DFT results

Task: estimate the r²SCAN result for NaSmUO5 (P21/c, monoclinic).
Answer: unit cell volume (32 atoms) 457.0 Å³ and volume per atom 14.28 Å³

Q: What does PET-MAD-S 1.6 (machine-learned potential) give for Sr5Ga5Si (P-6m2, hexagonal)?
A: The unit cell volume (11 atoms) is 292.8 Å³.

Task: estimate the DFT-LDA result for beta-NaFeO2-type MgSiN2.
Answer: unit cell volume 166.1 Å³, number of atoms in the cell 16 and volume per atom 10.38 Å³

Q: What does GGA-PBE give for PbNdO2I (Cmcm, orthorhombic)?
A: The volume of the conventional unit cell is 477.0 Å³, the number of formula units Z is 4 and the volume per atom is 23.85 Å³.